When BaCdOS (P6_3mc, no. 186) is calculated with r²SCAN, the unit-cell volume is 191.1 Å³, the number of formula units Z is 2 and the volume per atom is 23.89 Å³.
When ScZrMn3Co (P6_3mc, no. 186) is calculated with r²SCAN, the unit cell volume is 186.5 Å³ and the number of atoms in the cell is 12.